Simulation summary

crystal	symmetry	theory	result
GaS	No. 166	PBE+D3(BJ)	volume of the conventional unit cell (hexagonal axes, 12 atoms) 259.0 Å³
Hf2ZnN	P63/mmc	vdW-DF-cx	volume of the conventional unit cell (Z = 2) 122.4 Å³
CoTcO4	C2/m	r²SCAN+U	volume of the conventional unit cell 250.6 Å³; number of atoms in the cell 24
Ti6Ni5Ir	No. 12	DFT (r2SCAN)	volume of the conventional unit cell 327.6 Å³; number of atoms in the cell 24